First-principles data

crystal & symmetry & case & theory & remark & result \\
\hline
GdI4 & C2/m & - & hybrid DFT (HSE06) & - & theoretical Eg (direct) 2.72 eV \\
KMgH3 & Pm-3m & at 300 K & DFT (r2SCAN) & - & phonon frequency at which cumulative κ_lat reaches 50% of the total 85 cm-1; phonon frequency at which cumulative κ_lat reaches 90% of the total 240 cm-1 \\
K2S5 & P212121 & - & r2SCAN and r2SCAN+rVV10 & - & highest polar LO phonon frequency 502 cm-1 \\
MgMn3Se3Te & P3m1 & - & DFT (PBEsol) & not the ground state & lowest zone-centre optic mode frequency (negative when imaginary) 30.30 cm-1 \\
SrIn2P2 & R-3m & electrons & HSE06 + SOC & - & highest power factor normalised by the relaxation time at room temperature with a Seebeck coefficient of magnitude no less than 100 microvolts per K 29 ×10¹⁰ W/(m K² s) \\
Ta4GaC3 & P63/mmc & - & DFT (r2SCAN) & - & interband imaginary permittivity ε″ at 3 eV 19; interband imaginary permittivity ε″ at 5 eV 9.5 \\
AlTaO4/4H-SiC insulator-semiconductor interface & - & - & r2SCAN with hybrid band edges & a learned potential made the glass & ΔEv (barrier for holes from the semiconductor into the insulator) 2.71 eV \\
Mg3Rh2Zn & Cmmm & - & DFT (r2SCAN) & elastically unstable & ρ 6.22 g/cc \\
Sc3NiGa3Ge2 & P-62m & - & DFT (PBEsol) & without LO-TO splitting & ω_max(Γ) 270 cm-1 \\
KPbSbBr6 & P-31c & - & r2SCAN+rVV10 & - & me* (DOS) 0.74 mₑ; effective DOS Nc (T = 300 K) 1.6e+19 cm^-3; energy offset of the second conduction band from the first 0.07 eV; mh* 21 mₑ; valence-band density-of-states effective mass 10 mₑ; NV (300 K) 8.1e+20 cm^-3 \\
Cu2Sn2Te3 & P21/c & at 4 GPa & hybrid DFT (HSE06) & - & density of states within about 0.4 eV of the Fermi energy 0.213 states/eV per atom \\
LuPoBr & Pmmn & - & r2SCAN+rVV10 & - & distance to the convex hull 34 meV atom⁻¹; E_coh per atom 4.39 eV atom⁻¹; ρ 7.48 g/cc; heat of formation with spin-orbit effects included -1.478 eV atom⁻¹ \\